DFT results

Calculations on CoAl$_{6}$ in Cmcm, No. 63 with r2SCAN yield a total spin moment per formula unit of 0.00 μB.
Calculations on ScRh$_{4}$Si$_{2}$ in P4$_{2}$/mnm, No. 136 with PBE yield a net magnetic moment of 0.00 μB per formula unit.
Calculations on Sm2TlH2 in I4/mmm with r2SCAN (remark: 4f moments left out) yield a magnetic moment per formula unit of 0.00 μB.
Calculations on NaSr$_{2}$Pt$_{2}$ in Immm, No. 71 with r2SCAN yield a net magnetic moment of 0.00 μB per formula unit.
With PBEsol, we obtain for PdCo$_{2}$PtGe$_{2}$ in Amm2, No. 38 a magnetic moment of 0.00 μB/formula unit.
With r2SCAN, we obtain for Cs$_{2}$Pu$_{2}$O$_{7}$ in C2/m, No. 12 a net moment per formula unit of 4.00 μB.
With r2SCAN, we obtain for CeTcIrSi$_{2}$ in I$\bar{4}$m2, No. 119 a total magnetic moment of 1.05 μB/formula unit.
Calculations on ScRh$_{2}$Sn$_{2}$ in Pmmn, No. 59 with r2SCAN yield a magnetic moment of 0.00 μB/formula unit.